ScBiOS2 in Ima2 by DFT-PBEsol -> unit cell volume 369.9 Å³, number of formula units Z 4
ZrSn3Se8 in P-3m1 by r²SCAN+D3(BJ) -> unit cell volume (12 atoms) 314.5 Å³, volume per atom 26.21 Å³